Simulation summary

Task: estimate the DFT-LDA result for WSi (Pm-3m).
Answer: unit cell volume 27.38 Å³, number of atoms in the cell 2 and volume per atom 13.69 Å³

Q: What does r2SCAN meta-GGA give for NaYMgF6 (P3)?
A: The unit cell volume (Z = 1) is 100.4 Å³ and the volume per atom is 11.16 Å³.

Q: What does DFT (PBEsol) give for Zr2VMn (R-3m)?
A: The unit cell volume (hexagonal axes) is 200.1 Å³, the number of formula units Z is 3 and the volume per atom is 16.68 Å³.

Task: estimate the DFT (PBEsol) result for CaAl2O(BO3)2 (R32).
Answer: unit cell volume (hexagonal axes) 471.6 Å³ and number of atoms in the cell 36

Q: What does vdW-DF-C09 give for 1T-NbTe2 (P-3m1)?
A: The unit cell volume is 78.99 Å³ and the number of formula units Z is 1.

Q: What does DFT-LDA give for Zr4SnC2Sb (P-6m2)?
A: The unit cell volume (Z = 1) is 138.6 Å³.

Q: What does mBEEF give for Sc4CoPt2Pd (R-3m)?
A: The unit cell volume (hexagonal axes, 24 atoms) is 410.1 Å³.

Q: What does r2SCAN meta-GGA give for V3Mn4Al (Im-3m)?
A: The unit cell volume (16 atoms) is 216.3 Å³ and the volume per atom is 13.52 Å³.

Q: What does DFT (PBE) give for Sn2C5Si (R3m)?
A: The unit cell volume (hexagonal axes) is 302.4 Å³ and the number of formula units Z is 3.

Q: What does r2SCAN+U give for Ca2Ni3F12 (R3)?
A: The unit cell volume (hexagonal axes, Z = 3) is 652.8 Å³ and the volume per atom is 12.80 Å³.

Task: estimate the r2SCAN meta-GGA result for Tm2Sn2O7 (Fd-3m).
Answer: unit cell volume (88 atoms) 1091 Å³

Task: estimate the r2SCAN meta-GGA result for BaSr(CN2)Br2 (Cm).
Answer: unit cell volume 349.6 Å³ and number of formula units Z 2

Task: estimate the DFT (PBEsol) result for BaB6 (Pm-3m).
Answer: unit cell volume 76.59 Å³, number of formula units Z 1 and volume per atom 10.94 Å³

Task: estimate the r2SCAN meta-GGA result for LuPb2 (I4/mmm).
Answer: unit cell volume (6 atoms) 167.6 Å³

Q: What does PBE+U give for GdNiSn (Pnma)?
A: The unit cell volume (Z = 4) is 251.9 Å³.

Task: estimate the DFT-LDA result for Co2PtTiSi2 (P-4m2).
Answer: unit cell volume (Z = 1) 82.71 Å³

Task: estimate the DFT (PBEsol) result for LiAgCu (Imm2).
Answer: unit cell volume (6 atoms) 82.98 Å³

Q: What does r2SCAN meta-GGA give for MgSn2HgSe4 (Cmmm)?
A: The unit cell volume is 395.0 Å³ and the number of atoms in the cell is 16.

Task: estimate the r2SCAN meta-GGA result for MgSc2Pb2 (P4/mbm).
Answer: unit cell volume (10 atoms) 244.7 Å³

Task: estimate the PET-OMAD-S (machine-learned potential) result for Y2GaSi2 (C2/m).
Answer: unit cell volume 198.3 Å³ and number of formula units Z 2

Task: estimate the DFT-LDA result for KGaGeO4 (P63).
Answer: unit cell volume 210.4 Å³ and number of formula units Z 2

Q: What does r2SCAN+U give for HgNiMn2O6 (R3)?
A: The unit cell volume (hexagonal axes, Z = 3) is 316.8 Å³ and the volume per atom is 10.56 Å³.

Task: estimate the r2SCAN meta-GGA result for Cd7HgS7Se (R3m).
Answer: unit cell volume (hexagonal axes) 1246 Å³ and number of formula units Z 3

Task: estimate the r2SCAN+rVV10 result for CaNi2P2 (I4/mmm).
Answer: unit cell volume (10 atoms) 139.6 Å³

Task: estimate the DFT (PBEsol) result for Ra4AuHg2Tl (R-3m).
Answer: unit cell volume (hexagonal axes) 873.4 Å³ and number of formula units Z 3

Task: estimate the DFT (PBEsol) result for Hf2CN (R3m).
Answer: unit cell volume (hexagonal axes) 179.0 Å³ and number of formula units Z 3

Task: estimate the DFT (PBE) result for SrPbSi2O6 (P4/mmm).
Answer: unit cell volume (Z = 1) 103.2 Å³

Q: What does SevenNet-0+D3(BJ) (machine-learned potential) give for Rb2LiSb (Cmcm)?
A: The unit cell volume is 612.2 Å³ and the number of formula units Z is 4.

Task: estimate the SevenNet-l3i5 (machine-learned potential) result for ZrPdGe2 (P4/nmm).
Answer: unit cell volume 140.4 Å³ and number of formula units Z 2

Q: What does HSE06 hybrid DFT give for Ta2Mo5 (I4/mmm)?
A: The unit cell volume (Z = 2) is 225.3 Å³ and the volume per atom is 16.10 Å³.

Task: estimate the r2SCAN+rVV10 result for Rb2In2As2O (C2/m).
Answer: unit cell volume 378.0 Å³, number of atoms in the cell 14 and volume per atom 27.00 Å³

Q: What does HSE06 hybrid DFT give for NbTiZnIn (P4mm)?
A: The unit cell volume is 69.34 Å³, the number of atoms in the cell is 4 and the volume per atom is 17.34 Å³.